Simulation summary

At the r2SCAN meta-GGA level, monoclinic Bi1 Lu1 O4 (space group C2/c, no. 15) (for T = 300 K) shows a κ$_L$ along a of 4.7 W/(m K), a κ$_{lat}$ (b axis) of 2.9 W/(m K) and a LTC along the c-axis of 4.2 W/(m K).
According to r2SCAN+rVV10, monoclinic Ce2 Rb3 Te6 Y1 (space group C2/m, no. 12) (for T = 600 K) has a κ$_L$ along a of 1.4 W/(m K), a κ$_{lat}$ (b axis) of 1.2 W/(m K) and a LTC along the c-axis of 0.93 W/(m K).
According to r2SCAN+rVV10, monoclinic Cu2 Mn1 Se2 Sn1 Te2 (space group C2, no. 5) (for T = 300 K) has a phonon thermal conductivity (κ$_{ph}$) of 4.7 W/(m K), a κ$_L$ (isotopically pure) of 4.7 W/(m K), a lattice thermal conductivity of a polycrystal with 100 nm grains of 2.4 W/(m K), a thermal diffusivity α (lattice only) of 3.1 mm²/s, a C$_V$ of 1.53 MJ/(m³ K) and an anharmonic linewidth/frequency (heat-capacity-weighted, %) of 2.2.
Measurements on Al2 O5 Ti1 (orthorhombic, Cmcm) find a thermal conductivity of 2 W/(m K) (ceramic, 293 K). At the r2SCAN meta-GGA level, orthorhombic Al2 O5 Ti1 (space group Cmc2$_1$, no. 36) (for T = 300 K) shows a phonon thermal conductivity (κ$_{ph}$) of 6.6 W/(m K), a κ$_L$ (isotopically pure) of 6.6 W/(m K), a lattice thermal conductivity of a polycrystal with 100 nm grains of 3.9 W/(m K), a thermal diffusivity α (lattice only) of 2.4 mm²/s, a C$_V$ of 2.76 MJ/(m³ K) and an anharmonic linewidth/frequency (heat-capacity-weighted, %) of 5.2.